* MgAl2Se4 in P-42m: r²SCAN+rVV10 energy of formation -1.13 eV/atom
* Sr2TeO5 in P21/c: r²SCAN energy of formation -2.33 eV/atom
* BaGeSi in P3m1: r²SCAN energy of formation -0.46 eV/atom
* In1 Nb3 Sn1 in P2_1/m: r²SCAN energy of formation -0.13 eV/atom
* Ga4 Sb2 Sn1 Te1 in Fmm2: r²SCAN energy of formation -0.19 eV/atom
* Cu1 In1 Ni14 in Amm2: r²SCAN energy of formation 0.05 eV/atom
* Fe3 Ga2 Ti1 in P4/mmm: PET-OMat-S (machine-learned potential) energy of formation -0.21 eV/atom
* TaWRuNi5 in Amm2: vdW-DF-cx (remark: doubtful: it includes the strain energy of another functional's geometry) energy of formation -0.22 eV/atom
* Mg1 Pb2 Sn1 Te4 in P2/m: PBEsol energy of formation -0.45 eV/atom
* Fe3 Ru1 Ti4 in P4/mmm: r²SCAN energy of formation -0.38 eV/atom
* Cl2 Ni5 O12 Te4 in C2/c: r²SCAN+U+rVV10 energy of formation -1.18 eV/atom
* CrPSe4 in P-1: r²SCAN+rVV10 energy of formation -0.37 eV/atom